With r²SCANh, we obtain for In3AlN4 in P3m1 a calculated E_gap of 1.24 eV.
With B3PW91, we obtain for intermetallic TiPdSn in F-43m, no. 216 (lattice fixed to that of HfPdSn) a calculated E_gap of 1.24 eV.